First-principles data

Compound  Symmetry  Theory  Largest sphere-integrated spin magnetic moment (4f moments omitted) [μB]  Stabilization energy of the best altermagnetic state over the best competing magnetic state [meV per magnetic atom]
LiNd2IrO6  P21/c  r2SCAN  0.80  -21